Computed values

r2SCAN+rVV10 predicts that Cs2ZnSiSe4 (space group Fddd) has a ΔE_hull of 2 meV atom⁻¹, a cohesive energy E_c of 3.45 eV per atom and a mass per unit volume of 4.29 g cm⁻³.
DFT-r2SCAN gives EuAuAl (space group Pnma) an abs(m_spin) on Eu (SOC) of 6.75 Bohr magnetons.
r2SCAN+rVV10 predicts that a randomly mixed alloy of SnTe0.375S0.625 (space group Pnma) has a volume of 27.8 Å^3/atom.
LAK predicts that W2IrPt (space group Pmmm) (remark: doubtful: it includes the strain energy of another functional's geometry) has a formation enthalpy of -0.21 eV per atom.